According to r2SCAN+D4, rhombohedral Bi$_2$TeSe$_2$ (space group R$\bar{3}$m) has a conventional cell volume (hexagonal axes) of 938.4 Å³ and a number of formula units Z of 6.

At the SCAN level, orthorhombic TiAl$_3$ (space group Pmmm) shows a unit cell volume of 64.24 Å³ and a number of formula units Z of 1.